Simulation summary

We ran rVV10 on orthorhombic PbClI (space group Pnma) and found that its unit cell volume is 373.1 Å³ and its number of formula units Z is 4.
We ran DFT-PBEsol on cubic PdMn₃ (space group Pm-3m) (remark: not the ground state) and found that its cell volume V (Z = 1) is 45.75 Å³.
We ran MACE-MPA-0 (machine-learned potential) on VWAl (space group P3m1) and found that its cell volume is 44.05 Å³ and its number of atoms in the cell is 3.
When monoclinic TlNa₆Sb₄ (space group C2/c) is calculated with r2SCAN+rVV10, the unit cell volume is 2519 Å³, the number of atoms in the cell is 88 and the volume per atom is 28.63 Å³.
When rhombohedral Sn₂CdCuO₆ (space group R3) is calculated with MACE-MPA-0 (machine-learned potential), the unit cell volume (hexagonal axes, Z = 3) is 378.7 Å³.
We ran DFT-r2SCAN on Y2ZnAl3 (space group Fmmm) and found that its cell volume V (48 atoms) is 1001 Å³.
We ran DFT-HSE06 on tetragonal Ag₈ScZr (space group P4/m) and found that its cell volume is 180.8 Å³ and its number of formula units Z is 1.
We ran mBEEF on AuAgO2 (space group R-3m) and found that its unit cell volume (hexagonal axes, Z = 3) is 183.6 Å³.
We ran DFT-PBEsol on HgCdTe2 (space group R-3m) and found that its unit-cell volume (hexagonal axes) is 325.8 Å³, its number of atoms in the cell is 12 and its volume per atom is 27.15 Å³.
We ran DFT-r2SCAN on tetragonal Mo₂W₄Nb₃Ta₃ (space group I4/mmm) and found that its cell volume V is 402.6 Å³ and its number of formula units Z is 2.
When orthorhombic In₄P₂NSb (space group Pmm2) is calculated with DFT-PBEsol, the unit cell volume is 194.3 Å³ and the number of atoms in the cell is 8.
When orthorhombic Mo₂WTe₆ (space group Cmcm) is calculated with r2SCAN+rVV10, the cell volume (Z = 4) is 924.5 Å³.
We ran PBEsol+U on CsRbKCrF6 (space group F-43m) and found that its cell volume V (Z = 4) is 704.2 Å³ and its volume per atom is 17.61 Å³.
We ran PET-OMAD-S (machine-learned potential) on monoclinic ScYN₂ (space group C2/m) and found that its conventional cell volume is 204.1 Å³ and its number of formula units Z is 4.
We ran PET-MAD-S 1.6 (machine-learned potential) on Rb2KPdF6 (space group I4/m) and found that its unit cell volume is 357.2 Å³ and its number of formula units Z is 2.
When rhombohedral IrNaSe₂ (space group R-3m) is calculated with HISS+SOC, the unit cell volume (hexagonal axes) is 245.4 Å³, the number of atoms in the cell is 12 and the volume per atom is 20.45 Å³.
We ran DFT-r2SCAN on orthorhombic InYBa₂Se₅ (space group Cmc2₁) and found that its unit cell volume is 1094 Å³, its number of formula units Z is 4 and its volume per atom is 30.39 Å³.
When trigonal K₅CsSb₂ (space group P3m1) is calculated with DFT-PBEsol, the cell volume V is 350.4 Å³, the number of formula units Z is 1 and the volume per atom is 43.80 Å³.
We ran DFT-r2SCAN on tetragonal LuLaN₂ (space group P4/mmm) and found that its cell volume V (Z = 1) is 64.74 Å³.
We ran DFT-PBEsol on rhombohedral NiPdHf₂Si₂ (space group R3m) and found that its unit cell volume (hexagonal axes) is 303.8 Å³ and its number of atoms in the cell is 18.
We ran DFT-PBEsol on cubic ZrHf₃O (space group Pm-3m) and found that its conventional cell volume is 88.86 Å³ and its number of atoms in the cell is 5.
When monoclinic Mn₂SeO₅ (space group C2/m) is calculated with PBE+U, the unit cell volume is 490.6 Å³, the number of formula units Z is 4 and the volume per atom is 15.33 Å³.
When monoclinic V₄KO₉ (space group Pc) is calculated with r2SCAN+U, the cell volume is 396.5 Å³, the number of formula units Z is 2 and the volume per atom is 14.16 Å³.
We ran DFT-PBE on pyrite-type CdS₂ and found that its volume of the conventional unit cell is 262.8 Å³ and its number of atoms in the cell is 12.
We ran Stillinger-Weber (force field) on orthorhombic ZnCd₂SeTe₂ (space group Imm2) and found that its conventional cell volume is 359.1 Å³, its number of formula units Z is 2 and its volume per atom is 29.93 Å³.
When trigonal Zn₂BeS₂Se (space group P3m1) is calculated with PBEsol+D3(BJ), the cell volume is 108.4 Å³ and the number of atoms in the cell is 6.
When monoclinic calcium triphosphide (space group C2/m) is calculated with PET-OMAD-S (machine-learned potential), the unit cell volume is 307.6 Å³ and the number of atoms in the cell is 16.
We ran DFT-r2SCAN on orthorhombic In₃Ni₂Sc₄Si (space group Pmm2) and found that its unit cell volume is 189.1 Å³ and its number of formula units Z is 1.
When MoAu3P2 (space group P21/m) is calculated with r2SCAN+rVV10, the unit-cell volume (48 atoms) is 829.9 Å³.
We ran PET-OMAD-S (machine-learned potential) on rhombohedral ZnHg₃SeTe₃ (space group R3m) and found that its cell volume (hexagonal axes, 24 atoms) is 755.4 Å³.
When orthorhombic potassium metatantalate (space group Amm2) is calculated with DFT-HSE06, the unit cell volume (Z = 2) is 126.8 Å³.
When monoclinic W₂S₃Se (space group Pm) is calculated with GFN1-xTB (tight binding), the cell volume V is 208.7 Å³ and the number of formula units Z is 2.